{"formula": "ordered In₀.₆Al₀.₄P₀.₂Sb₀.₈", "sg": "Cm", "case": "Ga_In (site 2 of 3), 1/9 substitution", "xc": "LDA", "remark": "doubtful: it includes the strain energy of another functional's geometry", "substitution energy [eV]": -0.14}
{"formula": "intermetallic CaCuSn", "sg": "P4/nmm", "case": "Co_Cu, 1/8 substitution", "xc": "MACE-MPA-0 (machine-learned potential)", "substitution energy [eV]": 0.51}
{"formula": "H₆AlO₄Br", "sg": "C2/c", "case": "Cl_Br, 1/4 substitution", "xc": "r²SCAN", "substitution energy [eV]": -0.30}
{"formula": "Bi4Si3O12", "sg": "I-43d", "case": "B substituting for Si, 1 in 6", "xc": "GGA-PBEsol", "substitution energy [eV]": 3.67}
{"formula": "CsKPdH4", "sg": "I-4m2", "case": "Rb substituting for Cs, 1 in 4", "xc": "MACE-MPA-0 (machine-learned potential)", "substitution energy [eV]": -0.09}
{"formula": "SnPtS₃Se", "sg": "Cm", "case": "Sb_Se (next to 3 Sn), 1/6 substitution", "xc": "vdW-DF-cx", "remark": "doubtful: it includes the strain energy of another functional's geometry", "substitution energy [eV]": 1.68}
{"formula": "Cu2CdSiS3Te", "sg": "Cm", "case": "Bi substituting for S (site 1 of 2), 1 in 12", "xc": "MACE-MPA-0 (machine-learned potential)", "substitution energy [eV]": 1.85}
{"formula": "ordered Ga₀.₇₅Al₀.₂₅N", "sg": "R3m", "case": "As_N (site 4 of 4), 1/16 substitution", "xc": "HSE", "remark": "doubtful: it includes the strain energy of another functional's geometry", "substitution energy [eV]": 4.58}
{"formula": "BaPdAgSb2", "sg": "Cmme", "case": "Sn substituting for Sb (4-fold site), 1 in 12", "xc": "HSE", "substitution energy [eV]": 0.15}
{"formula": "ordered In₀.₇₅Ga₀.₂₅As₀.₆₂₅Sb₀.₃₇₅", "sg": "Pm", "case": "Te_Sb (next to 1 Ga and 3 In), 1/6 substitution", "xc": "HSE", "remark": "doubtful: it includes the strain energy of another functional's geometry", "substitution energy [eV]": 0.05}
{"formula": "cesium thallium iodide CsTlI₄", "sg": "P2₁/c", "case": "Cl_I (3-fold site), 1/16 substitution", "xc": "LDA", "substitution energy [eV]": -0.36}
{"formula": "vanadium telluride V₉Te₈", "sg": "P1", "case": "Nb_V (site 1 of 9), 1/18 substitution", "xc": "SevenNet-0 (machine-learned potential)", "substitution energy [eV]": -0.46}
{"formula": "BiSb3Se4Te2", "sg": "Cm", "case": "S substituting for Se (site 2 of 4), 1 in 12", "xc": "rVV10", "substitution energy [eV]": -0.07}
{"formula": "Cd3Hg2Se5", "sg": "Cm", "case": "Ag substituting for Cd (site 2 of 2), 1 in 9", "xc": "HSE", "remark": "doubtful: it includes the strain energy of another functional's geometry", "substitution energy [eV]": 2.08}
{"formula": "hafnium zirconium titanium nitride HfZr₂Ti₃N₆", "sg": "P2/m", "case": "C_N (next to 4 Ti and 2 Zr), 1/12 substitution", "xc": "MACE-MPA-0 (machine-learned potential)", "substitution energy [eV]": 1.31}
{"formula": "intermetallic Nb₃In", "sg": "P4/mmm", "case": "Sn_In, 1/8 substitution", "xc": "SevenNet-0 (machine-learned potential)", "substitution energy [eV]": -0.37}
{"formula": "lithium osmium hydride Li₄OsH₆", "sg": "R-3c", "case": "Co_Os, 1/4 substitution", "xc": "vdW-DF-cx", "remark": "doubtful: it includes the strain energy of another functional's geometry", "substitution energy [eV]": 0.78}
{"formula": "ordered Cd₀.₅Hg₀.₅S₀.₅Se₀.₅", "sg": "Pm", "case": "Mg_Cd (site 1 of 2), 1/8 substitution", "xc": "LDA", "remark": "doubtful: it includes the strain energy of another functional's geometry", "substitution energy [eV]": -1.58}
{"formula": "hafnium zirconium niobium nitride HfZr₄NbN₆", "sg": "P3m1", "case": "P_N (site 6 of 6), 1/18 substitution", "xc": "r2SCAN+SOC", "substitution energy [eV]": 2.47}
{"formula": "intermetallic Ba₃Mg₄Zn₄", "sg": "I-42m", "case": "Sr_Ba, 1/9 substitution", "xc": "GGA-PBEsol", "substitution energy [eV]": 0.06}
{"formula": "intermetallic BaFeAl₃", "sg": "Pm-3m", "case": "Mn_Fe, 1/7 substitution", "xc": "GGA-PBEsol", "substitution energy [eV]": 0.40}
{"formula": "hafnium indium antimonide Hf₆In₅Sb", "sg": "Cmmm", "case": "Zn_In (site 2 of 3), 1/15 substitution", "xc": "r²SCAN", "substitution energy [eV]": 0.31}
{"formula": "scheelite-type barium molybdate", "case": "Cd_Mo, 1/4 substitution", "xc": "r²SCAN", "substitution energy [eV]": 12.31}
{"formula": "FeAl6", "sg": "Cmcm", "case": "Sb substituting for Fe, 1 in 4", "xc": "r2SCAN-L", "remark": "doubtful: it includes the strain energy of another functional's geometry", "substitution energy [eV]": 4.23}
{"formula": "beryllium mercury telluride BeHg₃Te₄", "sg": "Amm2", "case": "I_Te (next to 1 Be and 3 Hg), 1/16 substitution", "xc": "BEEF-vdW", "remark": "doubtful: it includes the strain energy of another functional's geometry", "substitution energy [eV]": -0.18}
{"formula": "ordered PbSnSe₀.₅Te₁.₅", "sg": "P1", "case": "Cl_Se, 1/4 substitution", "xc": "SevenNet-0 (machine-learned potential)", "substitution energy [eV]": -0.74}
{"formula": "intermetallic Sr₂MgAu₄In₃", "sg": "C222", "case": "Li_Au (site 1 of 3), 1/12 substitution", "xc": "vdW-DF-C09", "remark": "doubtful: it includes the strain energy of another functional's geometry", "substitution energy [eV]": 0.10}
{"formula": "MoP (molybdenum phosphide)", "sg": "P3m1", "case": "Cu_Mo, 1/18 substitution", "xc": "HSE", "remark": "doubtful", "substitution energy [eV]": 2.54}
{"formula": "Cd6STe5", "sg": "P3m1", "case": "Ag substituting for Cd (site 4 of 6), 1 in 18", "xc": "PBEsol+D3(BJ)", "remark": "doubtful: it includes the strain energy of another functional's geometry", "substitution energy [eV]": 1.28}
{"formula": "Hf₂Si (dihafnium silicide)", "sg": "I4/mcm", "case": "As_Si, 1/8 substitution", "xc": "PET-OMat-S (machine-learned potential)", "substitution energy [eV]": -0.28}
{"formula": "Ga6NP2As3", "sg": "Pm", "case": "O substituting for N, 1 in 4", "xc": "r²SCAN", "remark": "doubtful", "substitution energy [eV]": -2.58}
{"formula": "tantalum titanium carbide Ta₂Ti₃C₅", "sg": "R-3m", "case": "Ge_C (next to 6 Ti), 1/20 substitution", "xc": "BEEF-vdW", "substitution energy [eV]": 3.34}